Formula & Symmetry & Method & Volume of the conventional unit cell (10 atoms) [Å³] \\
\hline
HfIn5Mg4 & P4/mmm & r2SCAN & 222.8 \\